Calculated properties

1. Ba2Pt2Pd2As3 (space group I-4m2, tetragonal): r2SCAN meta-GGA second-order elastic constant C33 158.9 GPa, second-order elastic constant C44 38.23 GPa, VRH Poisson's ratio 0.327, polycrystalline longitudinal sound velocity 3.958 km/s, speed of sound (shear waves, polycrystal) 2.006 km/s, elastic Debye temperature θD 238.4 K
2. O'3-NaNiO2 (space group C2/m, monoclinic): DFT (PBEsol) second-order elastic constant C33 197 GPa, second-order elastic constant C44 64.8 GPa, second-order elastic constant C66 77.2 GPa
3. Bi4Se2S (space group R-3m, rhombohedral): rVV10 second-order elastic constant C33 43.78 GPa, second-order elastic constant C44 23.71 GPa, VRH Poisson's ratio 0.300
4. rock-salt EuSe: optB86b-vdW second-order elastic constant C33 134 GPa, second-order elastic constant C44 22.5 GPa, second-order elastic constant C66 22.5 GPa [experimental value: C44 = 22.8 GPa (NaCl type, single crystal)]
5. LaY2In3 (space group P4/mmm, tetragonal): HSE06 hybrid DFT second-order elastic constant C33 75.71 GPa, second-order elastic constant C44 49.79 GPa, VRH Poisson's ratio 0.285
6. Ca2CuO3 (space group Immm, orthorhombic): r2SCAN+D4 second-order elastic constant C33 282 GPa, second-order elastic constant C44 114 GPa, second-order elastic constant C66 44.7 GPa
7. Y3ScAu4 (space group P4/mmm, tetragonal): DFT (PBEsol) second-order elastic constant C33 149.9 GPa, second-order elastic constant C44 39.63 GPa, VRH Poisson's ratio 0.333, polycrystalline longitudinal sound velocity 3.779 km/s, speed of sound (shear waves, polycrystal) 1.893 km/s, elastic Debye temperature θD 227.4 K
8. hcp Y (space group P63/mmc): vdW-DF2 second-order elastic constant C33 80.0 GPa, second-order elastic constant C44 23.3 GPa [experimental value: C33 = 76.6 GPa (hcp, single crystal, 350 K), C44 = 24.31 GPa]
9. Mg2ZrAu4Ge (space group P4/mmm, tetragonal): DFT (PBEsol) second-order elastic constant C33 144.8 GPa, second-order elastic constant C44 38.65 GPa, VRH Poisson's ratio 0.364, polycrystalline longitudinal sound velocity 3.567 km/s, speed of sound (shear waves, polycrystal) 1.650 km/s, elastic Debye temperature θD 211.2 K
10. Rb3KS2 (space group P-4m2, tetragonal): DFT (PBEsol) second-order elastic constant C33 32.42 GPa, second-order elastic constant C44 6.90 GPa, VRH Poisson's ratio 0.303, polycrystalline longitudinal sound velocity 3.276 km/s, speed of sound (shear waves, polycrystal) 1.741 km/s, elastic Debye temperature θD 174.4 K